Computed values

DFT-PBEsol run on LaRh2Pt3 (space group Cmmm) finished: volume of the unit cell = 212.7 Å³, number of formula units Z = 2, volume per atom = 17.72 Å³
DFT (LDA) run on Br2Cs2I4InSc (space group P-1) finished: cell volume V (10 atoms) = 392.4 Å³
DFT (r2SCAN) run on Hf2N6Ti3Zr (space group C2/m) finished: conventional cell volume (24 atoms) = 256.0 Å³, volume per atom = 10.67 Å³
r2SCAN+rVV10 run on InAlBN3 (space group P3m1) finished: cell volume (Z = 1) = 62.82 Å³
PET-OMat-S (machine-learned potential) run on lithium calcium silicate (space group P3121) finished: cell volume V (24 atoms) = 262.8 Å³, volume per atom = 10.95 Å³
DFT (r2SCAN) run on Ir5Ru4 (space group I4/mmm) finished: volume of the unit cell = 249.8 Å³, number of atoms in the cell = 18
rSCAN run on C4HfNb3 (space group Pm-3m) finished: cell volume V = 92.75 Å³, number of formula units Z = 1
rev-vdW-DF2 run on InLuMgSc (space group F-43m) finished: unit cell volume (Z = 4) = 374.2 Å³
r2SCAN+rVV10 run on As2CO5 (space group P1) finished: unit cell volume = 111.6 Å³, number of atoms in the cell = 8
DFT (r2SCAN) run on Br4CaKNa (space group Imma) finished: conventional cell volume = 1021 Å³, number of atoms in the cell = 28, volume per atom = 36.48 Å³
rVV10 run on OTe3Zn4 (space group P-43m) finished: cell volume V = 196.0 Å³, number of formula units Z = 1, volume per atom = 24.50 Å³
DFT-PBEsol run on Al6N5P (space group P3m1) finished: unit-cell volume (12 atoms) = 140.9 Å³